compound & method & remark & result & measured \\
\hline
SrMg(100) [Pm$\bar{3}$m]/Pt(100) [Fm$\bar{3}$m] & r²SCAN+rVV10 & - & work of separation W$_{sep}$ 4.28 J/m^2; shortest nearest-neighbour distance across the interface 2.55 Å; contact potential difference V$_{CPD}$ -2.44 eV & - \\
ZrTe$_{2}$(0001) [P$\bar{3}$m1]/La$_{2}$O$_{3}$(01$\bar{1}$1) [P$\bar{3}$m1], lattice match 2 & r²SCAN+rVV10 & this method failed a lab check: work of separation & work of separation W$_{sep}$ 0.391 J/m^2 & - \\
Pnma PtSi(101) on Fm-3m Ir2P(110) & r²SCAN+rVV10 & - & work of separation W$_{sep}$ 3.65 J/m^2; shortest nearest-neighbour distance across the interface 2.33 Å; contact potential difference V$_{CPD}$ -0.07 eV & - \\
I4/mmm NbPd3(101) on Fm-3m LaSb(100) & r²SCAN+rVV10 & - & work of separation W$_{sep}$ 2.38 J/m^2; shortest nearest-neighbour distance across the interface 2.59 Å; contact potential difference V$_{CPD}$ 0.589 eV & - \\
Au(100) [Fm$\bar{3}$m]/SrTiN$_{2}$(001) [P4/nmm] & r²SCAN+rVV10 & this method failed a lab check: work of separation & work of separation W$_{sep}$ 1.14 J/m^2 & - \\
Al(111) [Fm$\bar{3}$m]/Gd$_{3}$NbO$_{7}$(010) [Cmcm] & r²SCAN+rVV10 & this method failed a lab check: work of separation & work of separation W$_{sep}$ 0.934 J/m^2 & - \\
Cu$_{2}$CdGeTe$_{4}$(001) [I$\bar{4}$2m]/SrZrO$_{3}$(100) [Pm$\bar{3}$m] & r²SCAN+rVV10 & - & work of separation W$_{sep}$ 0.87 J/m^2; shortest nearest-neighbour distance across the interface 1.91 Å; potential step due to the interface dipole 0.60 eV & - \\
Ag(001) on ZrO2(101) (tetragonal zirconia structure) & r²SCAN+rVV10 & this method failed a lab check: a work of adhesion's change between two substrates & work of separation W$_{sep}$ 0.72 J/m^2; adhesion work (no more than twice the surface energy of the metal) 0.72 J/m^2; Young–Dupré contact angle 116 ° & Ag on ZrO2: work of adhesion = 0.43 J/m² (liquid metal) \\
Fd-3m LaRu2(100) on P4/mmm TiAl(001) & r²SCAN+rVV10 & - & work of separation W$_{sep}$ 4.67 J/m^2; shortest nearest-neighbour distance across the interface 2.46 Å; contact potential difference V$_{CPD}$ -0.95 eV & - \\
Pt(111) [Fm$\bar{3}$m]/GeF$_{2}$(101) [P2$_{1}$2$_{1}$2$_{1}$] & r²SCAN+rVV10 & this method failed a lab check: work of separation & work of separation W$_{sep}$ 1.31 J/m^2 & - \\
SrZrN$_{2}$(10$\bar{1}$4) [R$\bar{3}$m]/InP(110) [F$\bar{4}$3m] & r²SCAN+rVV10 & - & work of separation W$_{sep}$ 0.716 J/m^2; shortest nearest-neighbour distance across the interface 2.20 Å; potential step due to the interface dipole -1.64 eV & - \\
NbCoTe$_{4}$ (2L) & r²SCAN+rVV10 & this method failed a lab check: work of separation & ideal work of separation 0.359 J/m^2 & - \\
CaCd$_{2}$Sb$_{2}$(0001) [P$\bar{3}$m1]/RaF$_{2}$(111) [Fm$\bar{3}$m] & r²SCAN+rVV10 & - & work of separation W$_{sep}$ 0.70 J/m^2; shortest nearest-neighbour distance across the interface 2.33 Å; potential step due to the interface dipole 1.14 eV & - \\
Cs$_{2}$TeCl$_{6}$(110) [Fm$\bar{3}$m]/PbSe(110) [Fm$\bar{3}$m] & r²SCAN+rVV10 & - & work of separation W$_{sep}$ 0.382 J/m^2; shortest nearest-neighbour distance across the interface 2.53 Å; potential step due to the interface dipole 0.118 eV & - \\
Os(0001) [P6$_{3}$/mmc]/Ge$_{2}$As$_{2}$Te$_{5}$(0001) [P$\bar{3}$m1] & r²SCAN+rVV10 & this method failed a lab check: work of separation & work of separation W$_{sep}$ 1.77 J/m^2 & - \\
R-3m KBiS2(11-20) on Pm-3m SrTiO3(100) & r²SCAN+rVV10 & - & work of separation W$_{sep}$ 0.62 J/m^2; shortest nearest-neighbour distance across the interface 2.19 Å; potential step due to the interface dipole -0.62 eV & - \\
P63/mmc Pt2B(10-10) on Fd-3m ZnGa2O4(111) & r²SCAN+rVV10 & this method failed a lab check: work of separation & work of separation W$_{sep}$ 2.88 J/m^2 & - \\
Ca$_{3}$SiO(100) [Pnma]/SnO$_{2}$(110) [P4$_{2}$/mnm] & r²SCAN+rVV10 & - & work of separation W$_{sep}$ 2.03 J/m^2; shortest nearest-neighbour distance across the interface 2.25 Å; potential step due to the interface dipole -3.54 eV & - \\
Ge(100) [Fd$\bar{3}$m]/ZnTe(100) [F$\bar{4}$3m] & r²SCAN+rVV10 & - & work of separation W$_{sep}$ 0.97 J/m^2; shortest nearest-neighbour distance across the interface 2.37 Å; potential step due to the interface dipole 0.47 eV & - \\
CuAl(10$\bar{1}$) [C2/m]/HfSi$_{2}$(010) [Cmcm] & r²SCAN+rVV10 & - & work of separation W$_{sep}$ 2.99 J/m^2; shortest nearest-neighbour distance across the interface 2.36 Å; contact potential difference V$_{CPD}$ 0.10 eV & - \\
NdHg(100) [Pm$\bar{3}$m]/ScAlN$_{2}$(010) [Pmc2$_{1}$] [wurtzite (10-10)] & r²SCAN+rVV10 & this method failed a lab check: work of separation & work of separation W$_{sep}$ 2.19 J/m^2 & - \\
KNdTe$_{2}$(0001) [R$\bar{3}$m]/InSe(0001) [R3m] & r²SCAN+rVV10 & - & work of separation W$_{sep}$ 0.201 J/m^2; shortest nearest-neighbour distance across the interface 3.18 Å; potential step due to the interface dipole -1.67 eV & - \\
Li$_{2}$CeN$_{2}$(0001) [P$\bar{3}$m1]/Cu$_{2}$O(111) [Pn$\bar{3}$m] & r²SCAN+rVV10 & - & work of separation W$_{sep}$ 1.33 J/m^2; shortest nearest-neighbour distance across the interface 1.90 Å; potential step due to the interface dipole -2.51 eV & - \\
Al(111) on Mo-ended Mo3Si(110) (A15 structure) & r²SCAN+rVV10 & this method failed its lab check & work of separation W$_{sep}$ 4.54 J/m^2; adhesion work (no more than twice the surface energy of the metal) 2.06 J/m^2; Young–Dupré contact angle 0 ° & - \\